First-principles data

Hf3SnO8 (P-43m)
functional: PET-OMAD-S (machine-learned potential)
bulk modulus: 221 GPa

MgFeF5 (P21/c)
functional: r2SCAN+U
bulk modulus: 64 GPa

MgFeP (Pnma)
functional: DFT-r2SCAN
bulk modulus: 92 GPa

ordered Li0.5Na0.5Cl (I-42d)
functional: SevenNet-l3i5+D3(BJ) (machine-learned potential)
bulk modulus: 22 GPa

La7RuPt4 (Cm)
functional: DFT-r2SCAN
bulk modulus: 58 GPa

ordered MgTe0.8S0.2 (Immm)
functional: DFT-r2SCAN
bulk modulus: 53 GPa

Ta2Mo3 (P4/mmm)
functional: DFT-r2SCAN
bulk modulus: 248 GPa

K2CdP2O7 (C2/c)
functional: DFT-r2SCAN
bulk modulus: 60 GPa

CuGa (C2/m)
functional: DFT-r2SCAN
bulk modulus: 115 GPa

Nb2Co2GaBi (I-42d)
functional: DFT-r2SCAN
bulk modulus: 163 GPa

SrH2PbO2Cl2 (Cm)
functional: DFT-PBEsol
bulk modulus: 32 GPa

CaTi2Rh3 (P4/mmm)
functional: DFT-r2SCAN
bulk modulus: 131 GPa